Calculated properties

Y3Ga7 (Cmmm) / DFT-r2SCAN / unit-cell volume 402.9 Å³ / number of formula units Z 2 / volume per atom 20.15 Å³
TiZrSi<sub>2</sub>Se<sub>2</sub> (P4mm) / SOGGA / cell volume V 100.0 Å³ / number of formula units Z 1
GaZnIr<sub>2</sub> (P4/mmm) / DFT (LDA) / unit cell volume 53.08 Å³ / number of atoms in the cell 4
Al<sub>3</sub>Ni<sub>2</sub>CoRu<sub>2</sub> (R3m) / PET-OMat-S (machine-learned potential) / unit cell volume (hexagonal axes) 302.1 Å³ / number of atoms in the cell 24 / volume per atom 12.59 Å³
HfSi<sub>2</sub> (P6<sub>2</sub>22) / DFT (LDA) / unit cell volume (9 atoms) 138.9 Å³
Hf<sub>2</sub>ZrS<sub>6</sub> (P-3m1) / rev-vdW-DF2 / unit cell volume (9 atoms) 200.3 Å³
CuLuBaSe<sub>3</sub> (Cmcm) / DFT-r2SCAN / unit cell volume 604.6 Å³ / number of formula units Z 4
cubic NiP2 (Pa-3) / DFT-r2SCAN / unit-cell volume (12 atoms) 161.0 Å³